Task: estimate the r2SCAN+rVV10 result for rhombohedral HgZr₄S₈ (mercury zirconium sulfide) [R-3m].
Answer: average Bader charge of Hg 0.11 e, average Bader charge of Zr 2.18 e and average Bader charge of S -1.10 e

Task: estimate the DFT (r2SCAN) result for triclinic Sr₅W₂N₇ (strontium tungsten nitride) [P-1].
Answer: elastic constant C45 5.0 GPa, elastic constant C46 1.5 GPa and elastic constant C56 5.2 GPa

Q: What does DFT (r2SCAN) give for the (110) surface of PtC [Fm-3m]?
A: The E_surf is 0.11 J/m^2.

Task: estimate the r2SCAN+U result for monoclinic PbMnP₂O₈ [C2/m].
Answer: Pugh's ratio B/G 1.58, speed of longitudinal sound waves 5.56 km s⁻¹, vt 3.26 km s⁻¹, mean sound speed 3.61 km s⁻¹, θ_Debye 464 K and minimum phonon thermal conductivity 1.3 W m-1 K-1

Task: estimate the DFT (r2SCAN) result for rhombohedral intermetallic SrNi₂Zn [R-3m].
Answer: average Bader charge of Sr 1.32 e, average Bader charge of Ni -0.58 e and average Bader charge of Zn -0.17 e

Q: What does DFT (r2SCAN) give for Cr3NiP2 [Pmc21]?
A: The product of resistivity and electron mean free path along the least favourable axis is 45.1 ×10⁻¹⁶ Ω m² and the spin polarisation of the current is 35 %.

Q: What does DFT (r2SCAN) give for a (10-11)-oriented surface of hexagonal Cu₃Ta₇O₁₉ (copper tantalum oxide) [P6₃/m] (top layer 3 O, then TaO₂ and, on the other side, top layer O, then 2 O)?
A: The mean surface excess energy per unit area is 1.33 J/m^2 and the directionally averaged mean tensile surface stress f is 0.9 N/m.

Task: estimate the hybrid DFT (HSE06) result for orthorhombic CuP₄S₃I [Cmce].
Answer: theoretical smallest valence-to-conduction band separation at the same k-point 2.48 eV, theoretical SOC-corrected band gap 2.37 eV and theoretical lowest direct bandgap including spin-orbit interaction 2.39 eV